First-principles data

crystal  symmetry  system  theory  remark  result
Ag2Zn3F8  C2/m  Li on Zn's site, site 2a at 0 0 0, in the growth that favours it most  r2SCAN with HSE06 band edges  further charges may be stable; Its formation energy is below zero at every Fermi level, so either the crystal takes up this defect in bulk, or a competing phase that would limit it isn't listed  energy of formation for net charge 0 with the electron chemical potential at the VBM -0.72 eV; energy of formation for net charge -1 with the electron chemical potential at the VBM 1.38 eV
Er₃NdS₆  P2₁/m, no. 11  Nd-on-Er antisite defect, 2e (0.68, 0.25, 0.0), under optimal growth conditions for forming this defect  r2SCAN with HSE06 band edges  -  energy of formation for net charge +2 with the electron chemical potential at the VBM 0.54 eV; energy of formation for net charge 0 with the electron chemical potential at the VBM -0.02 eV